Calculated properties

NdTa₇O₁₉ (neodymium heptatantalate) (space group P-6c2), calculated at 300 K
functional: DFT-r2SCAN
lattice thermal conductivity along the a axis within a single 100 nm grain: 1.4 W/mK
grain-interior phonon thermal conductivity parallel to b at 100 nm grain size: 1.4 W/mK
grain-interior phonon thermal conductivity parallel to c at 100 nm grain size: 2.1 W/mK

SrSi₇N₁₀ (space group Pc), electrons as charge carriers
functional: HSE06 with spin–orbit coupling
(PF/τ)_max (300 K): 2.8 ×10¹⁰ W/(m K² s)
(PF/τ)_max (600 K): 7.2 ×10¹⁰ W/(m K² s)
(PF/τ)_max (900 K): 12 ×10¹⁰ W/(m K² s)

Ba₃LaZr₂Ti₂N₈ (space group Pm)
functional: r2SCAN+rVV10
volume per atom: 16.4 Å^3/atom

chalcopyrite cadmium germanium phosphide
functional: DFT-r2SCAN
remark: signs depend on the cell's orientation
piezoelectric strain constant d14: 2.4 pC/N
piezoelectric strain constant d36: -1.2 pC/N

CdTaNi₂ (space group P4/mmm)
functional: DFT-r2SCAN
Debye temperature derived from elastic moduli: 305.9 K

BaLaNbVO6 (space group R-3), (2-1-16) surface
functional: DFT-r2SCAN
surface energy γ: 1.36 J m-2

Y2Al3Ge2 (space group C2/m)
functional: DFT-r2SCAN
yttrium 4d density of states at the Fermi energy per eV per yttrium atom: 0.47
aluminum 3p density of states at the Fermi energy per eV per aluminum atom: 0.18
germanium 4s density of states at the Fermi energy per eV per germanium atom: 0.023
germanium 4p density of states at the Fermi energy per eV per germanium atom: 0.16

Mo3N2 (space group R-3m)
functional: DFT-r2SCAN
CIELAB lightness L*: 76
a*: -1
CIELAB b*: 2
C*: 3